Computed values

We ran r2SCAN+rVV10 on tetragonal BaGa2Te4 in No. 97 and found that its cell volume V is 486.5 Å³ and its number of atoms in the cell is 14. When zinc-blende SiGe in F-43m is calculated with DFT (PBEsol), the volume of the unit cell (8 atoms) is 170.1 Å³. When Ga4AlAs5 in Imm2 is calculated with GFN1-xTB (tight binding), the unit-cell volume is 471.0 Å³, the number of atoms in the cell is 20 and the volume per atom is 23.55 Å³. When hexagonal BaCu2Sn in No. 194 is calculated with DFT (r2SCAN), the unit cell volume is 198.7 Å³, the number of formula units Z is 2 and the volume per atom is 24.84 Å³. When monoclinic TaRu in No. 10 is calculated with revTPSS, the unit cell volume (Z = 6) is 186.6 Å³. We ran r2SCAN+D4 on monoclinic RaCaBr4 in No. 12 and found that its unit-cell volume is 421.5 Å³, its number of formula units Z is 2 and its volume per atom is 35.13 Å³. When cubic Sc3CdC in No. 221 is calculated with DFT (r2SCAN), the unit cell volume (5 atoms) is 94.70 Å³ and the volume per atom is 18.94 Å³. When rhombohedral CuMn4O8 in No. 166 is calculated with PET-OMat-S (machine-learned potential), the volume of the unit cell (hexagonal axes, Z = 3) is 455.1 Å³. When VTaS4 in Cmmm is calculated with MACE-MPA-0 (machine-learned potential), the cell volume V (Z = 2) is 227.8 Å³. When tetragonal Cs2MoOBr5 in No. 107 is calculated with DFT (r2SCAN), the volume of the conventional unit cell is 625.1 Å³ and the number of atoms in the cell is 18. We ran r2SCAN+rVV10 on Cu2BeSiTe4 in Pc and found that its volume of the unit cell (16 atoms) is 396.5 Å³. We ran r2SCAN+rVV10 on tetragonal Sc3Bi2 in No. 83 and found that its unit cell volume (Z = 4) is 515.2 Å³ and its volume per atom is 25.76 Å³. When tetragonal Ca2Pd3AgGa4 in No. 115 is calculated with PET-OMAD-S (machine-learned potential), the cell volume (10 atoms) is 187.7 Å³ and the volume per atom is 18.77 Å³. When Mg3SeTe2 in P3m1 is calculated with PET-OMAD-S+D3(BJ) (machine-learned potential), the volume of the unit cell (12 atoms) is 355.7 Å³. We ran DFT (r2SCAN) on cubic Ti3Sn in No. 221 and found that its cell volume V is 71.90 Å³ and its number of atoms in the cell is 4. When CsBiZr2O6 in P4/mmm is calculated with DFT (PBE), the volume of the conventional unit cell (Z = 1) is 148.3 Å³.